DFT results

Q: What does MACE-MPA-0 (machine-learned potential) give for Mg3BeN2O [P4/mmm, No. 123]?
A: The unit cell volume is 72.42 Å³, the number of formula units Z is 1 and the volume per atom is 10.35 Å³.

Task: estimate the HSE06 result for Li16CuFe8B7O32 [C2].
Answer: unit cell volume (Z = 2) 1225 Å³

Q: What does PBEsol give for Nb4VN5 [I4/mmm, No. 139]?
A: The unit cell volume is 203.4 Å³, the number of formula units Z is 2 and the volume per atom is 10.17 Å³.

Task: estimate the CHGNet 0.3.0 (machine-learned potential) result for SiO2 [P6222].
Answer: unit cell volume 126.5 Å³ and number of formula units Z 3

Q: What does PBEsol give for RuCu2Ag [P3m1, No. 156]?
A: The unit cell volume (4 atoms) is 53.37 Å³.

Q: What does PET-MAD-S 1.6 (machine-learned potential) give for Sc3Cu4Si2 [P-62m, No. 189]?
A: The unit cell volume (9 atoms) is 137.8 Å³.

Q: What does r2SCAN give for AuTl5S2 [I4/mcm, No. 140]?
A: The unit cell volume (32 atoms) is 867.2 Å³.

Q: What does MS-PBEl give for LaSc2N [R-3m]?
A: The unit cell volume (hexagonal axes, Z = 3) is 251.6 Å³ and the volume per atom is 20.97 Å³.

Task: estimate the r2SCAN result for PdAuSn8 [C222, No. 21].
Answer: unit cell volume (Z = 2) 496.9 Å³

Q: What does r2SCAN give for GdRe3B2 [P6/mmm, No. 191]?
A: The unit cell volume (6 atoms) is 83.34 Å³.

Q: What does rev-vdW-DF2 give for SbN2F5 [Immm, No. 71] (remark: doubtful: two programs disagree under rev-vdW-DF2)?
A: The unit cell volume (16 atoms) is 270.3 Å³.

Task: estimate the PET-OMATPES (a learned potential that was trained on r2SCAN), at its own relaxed structure and not DFT's result for Heusler Co2TiSn [Fm-3m, No. 225].
Answer: unit cell volume 222.4 Å³, number of formula units Z 4 and volume per atom 13.90 Å³

Task: estimate the LDA result for BeInAlSe4 [I-4].
Answer: unit cell volume 321.8 Å³ and number of atoms in the cell 14

Task: estimate the TM result for BaBiS3 [Pm-3m].
Answer: unit cell volume (5 atoms) 139.0 Å³

Q: What does r2SCAN give for post-perovskite NaZnF3 [Cmcm]?
A: The unit cell volume is 225.4 Å³, the number of formula units Z is 4 and the volume per atom is 11.27 Å³.

Task: estimate the r2SCAN result for AgAlSnSe4 [I-4, No. 82].
Answer: unit cell volume (14 atoms) 382.3 Å³